At the r²SCAN level, RhSc8 (space group I4/mmm, no. 139) shows a unscreened plasma energy of free electrons of 2.30 eV, a least unscreened plasma energy over polarisations of 2.01 eV, a lowest plasmon of 12.75 eV, a plasmonic quality −ε1/ε2 at 633 nm of 0.30, a sunlight absorbed by an opaque piece of 45 % and a daylight through a 10 nm film of 39 %.

According to r2SCAN+rVV10 with HSE06 band edges, the Ag2BaS2(0001)/KLuS2(10-14) interface has a valence offset (film less substrate) of 0.383 eV and a conduction offset (film less substrate) of -0.913 eV.

At the r²SCAN level, Heusler ZnCo2Ge shows a bulk modulus of 187 GPa.

At the r2SCAN+rVV10 level, PaN(111) deposited on Fe(111) shows a work of separation of 4.50 J/m², a shortest distance across of 2.09 Å and a contact potential of -0.57 eV.

At the r2SCAN+U level, CuNiO2 (space group C2/m) shows a distance to the next valence band of its spin of 0.79 eV.

According to r²SCAN, GaAl3Pt4 (space group Im-3m, no. 229) has a volume of 14 Å³/atom.

According to r²SCAN, α-zirconium monosilicide (space group Pnma, no. 62) has a plasma frequency of 2.84 eV, a rms Fermi velocity of 4.96 ×10⁵ m/s, a resistivity times mean free path of 31.6 ×10⁻¹⁶ Ω m², a lowest plasma frequency of 2.81 eV, a highest plasma frequency of 2.87 eV and a resistivity times mean free path along best axis of 30.6 ×10⁻¹⁶ Ω m².

According to r²SCAN, Sn5Fe4ZnCu10S20 (space group I-42m, no. 121) has a bulk modulus of 77 GPa.

At the r²SCAN level, Pd3Ti3GeSi2 (space group P-62m, no. 189) shows a plasma frequency of 1.45 eV, a rms Fermi velocity of 1.40 ×10⁵ m/s, a resistivity times mean free path of 38.9 ×10⁻¹⁶ Ω m², a lowest plasma frequency of 1.23 eV, a highest plasma frequency of 1.81 eV and a resistivity times mean free path along best axis of 29.5 ×10⁻¹⁶ Ω m².

At the r²SCAN level, Heusler Pd2YSb shows a volume of 19 Å³/atom.

According to HSE06 with spin–orbit coupling, conduction electrons in Ba2SeS (space group R-3m, no. 166) has a highest power factor over relaxation time (300 K) of 10 ×10¹⁰ W/(m K² s), a highest power factor over relaxation time (600 K) of 29 ×10¹⁰ W/(m K² s) and a highest power factor over relaxation time (900 K) of 53 ×10¹⁰ W/(m K² s).

At the GGA-PBEsol level, Au_Rh in CoRh4V4 (space group I4/mmm, no. 139) (site fraction 1/12) shows a substitution energy of 1.0 eV.

According to r²SCAN, BaCaZnS3 (space group Cmcm) has a nearest neighbours (Zn–S) of 2.30 Å, a nearest neighbours (Ca–S) of 2.80 Å and a nearest neighbours (Ba–S) of 3.21 Å.

At the r2SCAN+U level, UTl2Cl6 (space group P21/c, no. 14) shows an electrons per atom (filled shells, Cl 3p) of 5.3 and a band centre from the valence band top (filled shells, Cl 3p) of -2.47 eV.

According to r2SCAN+rVV10, LaAuTeS (space group R-3m) has an elastic constant (C11) of 105 GPa, an elastic constant (C12) of 68.8 GPa, an elastic constant (C13) of 26.8 GPa, an elastic constant (C33) of 41.3 GPa, an elastic constant (C44) of 5.2 GPa and an elastic constant (C14) of 0.0 GPa.

According to r2SCAN with HSE06 band edges, F_S in RuPS (space group P21/c, no. 14) has a unpaired electrons (charge +1) of 0.00, a unpaired electrons (charge 0) of 1 and a unpaired electrons (charge -1) of 0.00.